Simulation summary

According to N12, Cu$_3$BeO$_4$ (P-43m, no. 215) has a min. optical phonon freq. at Γ (imag. as negative) of 77.59 cm^-1.
At the GGA-PBEsol level, AlCo$_5$ (P-62m, no. 189) shows a min. optical phonon freq. at Γ (imag. as negative) of 147.3 cm^-1.
At the r²SCAN level, YK$_2$SbTe$_4$ (P2/m, no. 10) shows a min. optical phonon freq. at Γ (imag. as negative) of 43.34 cm^-1, a relative permittivity ε$_r$ (electronic contribution, averaged over directions) of 8.220 and a directionally averaged long-wavelength refractive index of 2.867.
At the r²SCAN level, SnGe2Si7 (R3m) shows a min. optical phonon freq. at Γ (imag. as negative) of 55.30 cm^-1, an average lattice thermal conductivity at 300 K of 40.20 W/m-K, a κ$_{ph}$(300 K) perpendicular to the c axis of 50.04 W/m-K, a κ$_L$,c(300 K) of 20.51 W/m-K and an isotopically pure lattice thermal conductivity κ$_{pure}$ at 300 K, averaged over x, y and z of 45.72 W/m-K.
At the AM05 level, wurtzite InN (uniaxial [11-20] strain of -1.6%) (remark: doubtful: the result may have an error that comes from the set-up or the analysis) shows a min. optical phonon freq. at Γ (imag. as negative) of 81.45 cm^-1.
At the PET-OMAD-S (machine-learned potential) level, TlPS$_2$TeSe (P1, no. 1) shows a min. optical phonon freq. at Γ (imag. as negative) of 55.95 cm^-1.
According to HSE, AuCoSr$_4$ (P4/mmm, no. 123) has a min. optical phonon freq. at Γ (imag. as negative) of 15.23 cm^-1.
According to rev-vdW-DF2, HfMoS3Te (P3m1) has a min. optical phonon freq. at Γ (imag. as negative) of 24.02 cm^-1.
According to GGA-PBEsol, Cu$_3$SrBaO$_5$ (Amm2, no. 38) (-1% equibiaxial strain in (001)) has a min. optical phonon freq. at Γ (imag. as negative) of 53.39 cm^-1.
At the GGA-PBEsol level, GaAg$_3$Ca (I4mm, no. 107) shows a min. optical phonon freq. at Γ (imag. as negative) of 85.73 cm^-1.
At the MACE-MPA-0 (machine-learned potential) level, CoCuNi$_6$ (P4/mmm, no. 123) shows a min. optical phonon freq. at Γ (imag. as negative) of 143.1 cm^-1.
According to GGA-PBEsol, LaCoNiAs2 (I-4m2) (-3% uniaxial strain along [001]) has a min. optical phonon freq. at Γ (imag. as negative) of -33.52 cm^-1.
According to GGA-PBEsol, AuCl (I4$_1$/amd, no. 141) (-1.5% equibiaxial strain in (001)) has a min. optical phonon freq. at Γ (imag. as negative) of 35.00 cm^-1.
At the Hartree-Fock level, MgHgZnSe3 (P3m1) (-1% biaxial strain in the (11-20) plane) shows a min. optical phonon freq. at Γ (imag. as negative) of 37.01 cm^-1.
According to HSEsol, BiAl2SbTe4 (P2/m) has a min. optical phonon freq. at Γ (imag. as negative) of -40.92 cm^-1.
According to PET-OMat-S+D3(BJ) (machine-learned potential), In5AlAs3Bi3 (P3m1) (-1% uniaxial strain along [11-20]) has a min. optical phonon freq. at Γ (imag. as negative) of 18.37 cm^-1.
According to SevenNet-0 (machine-learned potential), ordered Zr$_{0.5}$Ti$_{0.5}$Fe$_2$ (F-43m, no. 216) has a min. optical phonon freq. at Γ (imag. as negative) of 128.3 cm^-1.
According to GGA-PBEsol, Pd$_3$Sr$_2$ (Immm, no. 71) has a min. optical phonon freq. at Γ (imag. as negative) of 77.26 cm^-1, a λ$_e$-ph of 0.120 and an electron mean free path at 300 K of 21.68 nm.
According to GGA-PBEsol, GaCd$_2$AgSe$_4$ (I-42m, no. 121) has a min. optical phonon freq. at Γ (imag. as negative) of 32.80 cm^-1, an average lattice thermal conductivity at 300 K of 2.432 W/m-K, a κ$_{ph}$(300 K) perpendicular to the c axis of 2.447 W/m-K, a κ$_L$,c(300 K) of 2.401 W/m-K and an isotopically pure lattice thermal conductivity κ$_{pure}$ at 300 K, averaged over x, y and z of 2.447 W/m-K.
According to r²SCAN, GeSiO4 (I41md) (+2% uniaxial strain along [110]) has a min. optical phonon freq. at Γ (imag. as negative) of 205.5 cm^-1, an average lattice thermal conductivity at 300 K of 29.30 W/m-K, a κ$_{ph}$(300 K) perpendicular to the c axis of 25.48 W/m-K, a κ$_L$,c(300 K) of 36.94 W/m-K and an isotopically pure lattice thermal conductivity κ$_{pure}$ at 300 K, averaged over x, y and z of 30.19 W/m-K.
At the GGA-PBEsol level, SrAuGa3 (I4mm) shows a min. optical phonon freq. at Γ (imag. as negative) of 65.93 cm^-1, a phonon contribution to the basal-plane electrical resistivity at 300 K of 13.89 μΩ-cm, a phonon-limited resistivity along the c axis at 300 K of 18.40 μΩ-cm, a λ$_e$-ph of 0.456 and an electron mean free path at 300 K of 9.026 nm.
According to CHGNet 0.3.0 (machine-learned potential), EuMg$_2$As$_2$ (P-3m1, no. 164) (-1.5% biaxial strain in (0001), no Poisson relaxation) has a min. optical phonon freq. at Γ (imag. as negative) of 82.46 cm^-1.
According to r²SCAN, Zn$_3$PdIr$_2$ (Cmmm, no. 65) has a min. optical phonon freq. at Γ (imag. as negative) of 52.95 cm^-1.
According to HISS, Zn$_2$AuAgZr$_2$ (P-6m2, no. 187) (external pressure of 7.5 GPa) has a min. optical phonon freq. at Γ (imag. as negative) of 86.68 cm^-1.
According to HSE, AuPtRhZr (Pmmm, no. 47) has a min. optical phonon freq. at Γ (imag. as negative) of 101.1 cm^-1.
According to GGA-PBEsol, ordered In$_{0.6}$Al$_{0.4}$P (I-4m2, no. 119) (-1% equibiaxial strain in (001)) has a min. optical phonon freq. at Γ (imag. as negative) of 54.60 cm^-1.
According to GGA-PBEsol, ordered Mg$_{0.25}$Cd$_{0.75}$S (P-43m, no. 215) (-2.4% equibiaxial strain in (001)) has a min. optical phonon freq. at Γ (imag. as negative) of 50.30 cm^-1.
According to GGA-PBEsol, SbNi$_2$GaO$_6$ (R3, no. 146) has a min. optical phonon freq. at Γ (imag. as negative) of 168.6 cm^-1.
According to GGA-PBEsol, Sr3ZnN (Pm-3m) has a min. optical phonon freq. at Γ (imag. as negative) of 70.02 cm^-1.
According to GGA-PBEsol, ordered CuS$_{0.5}$Te$_{0.5}$ (R3m, no. 160) has a min. optical phonon freq. at Γ (imag. as negative) of 36.22 cm^-1.
At the rVV10 level, ordered W$_{0.25}$Mo$_{0.75}$Te$_2$ (Imm2, no. 44) shows a min. optical phonon freq. at Γ (imag. as negative) of 22.30 cm^-1.
According to r²SCAN, ordered Ga$_{0.4}$Al$_{0.6}$N (Imm2, no. 44) (external pressure of 5 GPa) has a min. optical phonon freq. at Γ (imag. as negative) of 140.8 cm^-1, an average lattice thermal conductivity at 300 K of 117.3 W/m-K and an isotopically pure lattice thermal conductivity κ$_{pure}$ at 300 K, averaged over x, y and z of 124.3 W/m-K.